First-principles data

DFT-r2SCAN predicts that rhombohedral Li1 N1 O3 (R-3c) (evaluated at temperature T = 300 K) has a force from third-order IFCs as % of that from second-order IFCs at classical thermal displacements of 14.